Calculated properties

r²SCAN predicts that orthorhombic ordered Sc₀.₅Al₀.₅N (Pna2₁) has a maximum electromechanical coupling coefficient k_t² of 29.6 %, a maximum longitudinal piezoelectric coefficient d_33 of 48.3 pC/N, a piezoelectric coefficient e_33 along the direction of its maximum of 3.05 C/m2, a highest e31,f of a substrate-clamped film of 3.62 C/m2, a piezoelectric voltage coefficient g_33 along the direction of its maximum of 154.4 mV m/N and a maximum energy harvesting figure of merit e31,f²/ε of 67.1 GPa.